Within r2SCAN+rVV10, KGaPaBr₆ (potassium gallium protactinium bromide) (P3̄1c) is found to have a m*_DOS (electrons) of 24 m0, an effective density of states for electrons at T = 300 K of 3e+21 cm^-3, a spacing of the two lowest conduction bands in the spin channel of the CBM of 0.00 eV, an energy of the opposite-spin conduction band minimum above the CBM of 0.40 eV, a m*_DOS,h of 23 m0 and an effective density of states for holes at T = 300 K of 2.8e+21 cm^-3.